We ran DFT-r2SCAN on Sn$_2$Cu$_4$Y$_3$Si$_2$ (Immm, no. 71) and found that its shear modulus is 67.4 GPa, its Young's modulus is 165 GPa, its Poisson ratio is 0.23, its density is 6.60 g/cm³, its hydrostatic bulk modulus is 101 GPa and its universal anisotropy index is 0.08.

When NbTi$_4$C$_4$ (C2/m, no. 12) is calculated with DFT-r2SCAN, the shear modulus is 160 GPa and the Young's modulus is 385 GPa.

We ran r²SCAN+rVV10 on CsBa6HfRu4O18 (P-3m1) and found that its shear modulus is 42 GPa and its Young's modulus is 106 GPa.

We ran DFT-r2SCAN on Pt$_3$Ni$_2$ (I4/mmm, no. 139) and found that its shear modulus is 99 GPa and its Young's modulus is 262 GPa.

We ran DFT-r2SCAN on Mg5PdAg4 (P4/mmm) and found that its shear modulus is 31.1 GPa, its Young's modulus is 81.9 GPa, its Poisson ratio is 0.32, its density is 6.23 g/cm³, its hydrostatic bulk modulus is 75.3 GPa and its universal anisotropy index is 2.9.

When Mg5Ta4O15 (P1) is calculated with DFT-r2SCAN, the shear modulus is 96 GPa and the Young's modulus is 242 GPa.

When Pt$_6$IrCo (I4/mmm, no. 139) is calculated with DFT-r2SCAN, the shear modulus is 100 GPa, the Young's modulus is 268 GPa, the Poisson ratio is 0.33, the density is 20.1 g/cm³, the hydrostatic bulk modulus is 270 GPa and the universal anisotropy index is 0.26.

When Ca$_3$SiO$_5$ (P6$_3$mc, no. 186) is calculated with DFT-r2SCAN, the shear modulus is 55.9 GPa, the Young's modulus is 142 GPa, the Poisson ratio is 0.27, the density is 3.10 g/cm³, the hydrostatic bulk modulus is 102 GPa and the universal anisotropy index is 0.18. Measurements on Ca3SiO5 (alite) find a density of 3.21 g/cm³. Measurements on Ca3SiO5 (phase not stated) find a Young's modulus of 135 GPa.

When V3SbO9 (Cc) is calculated with DFT-r2SCAN, the shear modulus is 11.7 GPa, the Young's modulus is 25.8 GPa, the Poisson ratio is 0.10, the density is 3.17 g/cm³, the hydrostatic bulk modulus is 8.1 GPa and the universal anisotropy index is 2.2.

When V6RhGe (Pm-3) is calculated with DFT-r2SCAN, the shear modulus is 99.4 GPa, the Young's modulus is 258 GPa, the Poisson ratio is 0.30, the density is 7.49 g/cm³, the hydrostatic bulk modulus is 213 GPa and the universal anisotropy index is 0.13.

When CdCs$_3$H$_5$ (I4/mcm, no. 140) is calculated with DFT-r2SCAN, the shear modulus is 8.7 GPa, the Young's modulus is 21.4 GPa, the Poisson ratio is 0.23, the density is 3.85 g/cm³, the hydrostatic bulk modulus is 12.8 GPa and the universal anisotropy index is 0.24.

When Fe$_3$MnZr$_2$ (R$\bar{3}$m, no. 166) is calculated with DFT-r2SCAN, the shear modulus is 82.2 GPa, the Young's modulus is 205 GPa, the Poisson ratio is 0.24, the density is 7.41 g/cm³, the hydrostatic bulk modulus is 133 GPa and the universal anisotropy index is 0.11.

When Sn$_5$Li$_2$ (P4/mbm, no. 127) is calculated with DFT-r2SCAN, the shear modulus is 17.0 GPa, the Young's modulus is 45.5 GPa, the Poisson ratio is 0.34, the density is 6.14 g/cm³, the hydrostatic bulk modulus is 47.3 GPa and the universal anisotropy index is 4.6.

When vacancy-ordered double perovskite SnRb$_2$Cl$_6$ is calculated with DFT-r2SCAN, the shear modulus is 8 GPa and the Young's modulus is 20 GPa.

We ran DFT-r2SCAN on GaMgYS$_4$ (Imma, no. 74) and found that its shear modulus is 35.7 GPa, its Young's modulus is 92.6 GPa, its Poisson ratio is 0.30, its density is 3.41 g/cm³, its hydrostatic bulk modulus is 76.6 GPa and its universal anisotropy index is 0.20.

When GaFe$_3$Zr$_2$ (P6$_3$/mmc, no. 194) is calculated with DFT-r2SCAN, the shear modulus is 76 GPa and the Young's modulus is 192 GPa.

When CrBe$_{15}$O$_{16}$ (P$\bar{4}$m2, no. 115) is calculated with r²SCAN+U, the shear modulus is 144 GPa and the Young's modulus is 354 GPa.

When Ba2FeNbO6 (Fm-3m) is calculated with r²SCAN+U, the shear modulus is 93.7 GPa, the Young's modulus is 236 GPa, the Poisson ratio is 0.26, the density is 6.44 g/cm³, the hydrostatic bulk modulus is 165 GPa and the universal anisotropy index is 0.17.

We ran r²SCAN+rVV10 on 1T'-TaTe$_2$ (C2/m, no. 12) and found that its shear modulus is 26.1 GPa, its Young's modulus is 64.5 GPa, its Poisson ratio is 0.24, its density is 9.04 g/cm³, its hydrostatic bulk modulus is 36.0 GPa and its universal anisotropy index is 2.3. Measurements on it find a density of 9.4 g/cm³.

We ran r²SCAN+rVV10 on C$_7$H$_6$N$_4$Zn (C2/c, no. 15) and found that its shear modulus is 5.4 GPa, its Young's modulus is 14.8 GPa, its Poisson ratio is 0.37, its density is 1.67 g/cm³, its hydrostatic bulk modulus is 15.2 GPa and its universal anisotropy index is 2.8.

We ran DFT-r2SCAN on hcp La (P63/mmc) and found that its shear modulus is 13.2 GPa, its Young's modulus is 32.9 GPa, its Poisson ratio is 0.25, its density is 5.90 g/cm³, its hydrostatic bulk modulus is 21.7 GPa and its universal anisotropy index is 0.52. In experiments on La (dhcp, P63/mmc), the shear modulus is 14.9 GPa, the Poisson's ratio is 0.28 (300 K) and the bulk modulus is 24.3 GPa. In experiments on La (hcp, P63/mmc), the Young's modulus is 38.4 GPa. In experiments on La (hexagonal, P63/mmc), the density is 6.145 g/cm³ (293 K).

We ran DFT-PBEsol on LaCu3O4 (Pm-3n) and found that its shear modulus is 53 GPa and its Young's modulus is 144 GPa.

We ran DFT-r2SCAN on SnCuPt$_3$ (C2/c, no. 15) and found that its shear modulus is 51.6 GPa, its Young's modulus is 143 GPa, its Poisson ratio is 0.38, its density is 16.4 g/cm³, its hydrostatic bulk modulus is 202 GPa and its universal anisotropy index is 1.1.

When Sc$_2$O$_2$Se (P6$_3$/mmc, no. 194) is calculated with DFT-r2SCAN, the shear modulus is 71.7 GPa, the Young's modulus is 183 GPa, the Poisson ratio is 0.28, the density is 4.66 g/cm³, the hydrostatic bulk modulus is 138 GPa and the universal anisotropy index is 0.10.